SevenNet-l3i5 (machine-learned potential) gives MgMnMo2O8 (P2) (under biaxial strain of +0.5% in the (010) plane) an energy relative to the unstrained cell of 0.374 meV/atom and a mean in-plane stress, positive in tension of 1.032 GPa. PET-OMAD-S (machine-learned potential) gives Sn4Ge10SiC (P1) (under biaxial strain of -2.25% in the (001) plane) an energy relative to the unstrained cell of 8.541 meV/atom and a mean in-plane stress, positive in tension of -2.604 GPa. PET-OMat-S+D3(BJ) (machine-learned potential) gives ZrTeSe4 (C2/m) (under biaxial strain of -3% in the (100) plane) an energy relative to the unstrained cell of 16.56 meV/atom and a mean in-plane stress, positive in tension of -3.536 GPa. PET-OMAD-S (machine-learned potential) gives Hg5STe4 (Imm2) (under biaxial strain of +3% in the (010) plane) an energy relative to the unstrained cell of 11.59 meV/atom and a mean in-plane stress, positive in tension of 1.851 GPa. DFT (LDA) gives full-Heusler ZrCo2Ga (Fm-3m) (under biaxial strain of -2% in the (001) plane) (remark: doubtful) an energy relative to the unstrained cell of 1.310 meV/atom and a mean in-plane stress, positive in tension of 0.585 GPa. DFT (PBEsol) predicts that Hg3Zn2Se5 (Cm) (uniaxial strain ∥ [100]: +2%) has an energy relative to the unstrained cell of 2.084 meV/atom and a uniaxial stress, positive in tension of 1.334 GPa. DFT (r2SCAN) predicts that Cs2SeI4 (I4/mmm) (under biaxial strain of -1.2% in the (001) plane) has an energy relative to the unstrained cell of 0.624 meV/atom and a mean in-plane stress, positive in tension of -0.166 GPa. PET-OMat-S (machine-learned potential) gives zinc-blende BeSe (F-43m) (-0.5% biaxial strain in the (001) plane) an energy relative to the unstrained cell of 0.417 meV/atom and a mean in-plane stress, positive in tension of -0.736 GPa.